[PBE] WVZr in Imma, orthorhombic: unit cell volume (12 atoms) = 211.5 Å³
[GFN1-xTB (tight binding)] TiW2S5Te in Cm, monoclinic: conventional cell volume (Z = 2) = 312.0 Å³
[rev-vdW-DF2] TaHSe in P-3m1, trigonal: unit cell volume (Z = 2) = 87.84 Å³
[MACE-MPA-0 (machine-learned potential)] Hg2SSe in I-42d, tetragonal: volume of the unit cell (16 atoms) = 464.4 Å³
[AM05] Cu2NbTi in P4/mmm, tetragonal: cell volume = 56.45 Å³, number of atoms in the cell = 4
[r2SCAN] AlZnPdRh in P4mm, tetragonal: unit cell volume = 54.36 Å³, number of atoms in the cell = 4, volume per atom = 13.59 Å³
[r2SCAN] Au3CuTiZr in Imm2, orthorhombic: volume of the conventional unit cell = 410.1 Å³, number of formula units Z = 4
[r2SCAN+U] cubic double perovskite TaCrSr2O6: cell volume = 492.0 Å³, number of atoms in the cell = 40, volume per atom = 12.30 Å³
[PBEsol] Ga3P2As in P3m1, trigonal: cell volume V = 125.5 Å³, number of formula units Z = 1
[r2SCAN] HfGeO4 in I41/amd: conventional cell volume (Z = 4) = 278.5 Å³, volume per atom = 11.60 Å³
[r2SCAN] VBaN2 in Cmce, orthorhombic: volume of the unit cell = 528.6 Å³, number of atoms in the cell = 32
[rMS-RPBEl] VPb2O4 in I4/mmm, tetragonal: unit cell volume = 194.0 Å³, number of atoms in the cell = 14
[r2SCAN+rVV10] PaBiTe4 in P2/m, monoclinic: volume of the unit cell = 225.9 Å³, number of atoms in the cell = 6, volume per atom = 37.65 Å³
[PBEsol] AgNi2Ta in P4/mmm, tetragonal: unit cell volume (4 atoms) = 55.45 Å³
[BLYP] La4Ga2O in I4/mmm: unit cell volume = 410.7 Å³, number of formula units Z = 2
[r2SCAN+rVV10] LiTlHgTe2 in I-4m2: conventional cell volume = 293.6 Å³, number of atoms in the cell = 10